Simulation summary

r²SCAN+rVV10 predicts that YRhOsS5 (space group C2/m) has a unit cell volume (Z = 8) of 1146 Å³.
PBE+U gives NaMn3Fe2O8 (space group R3m) a unit cell volume (hexagonal axes, 42 atoms) of 483.4 Å³.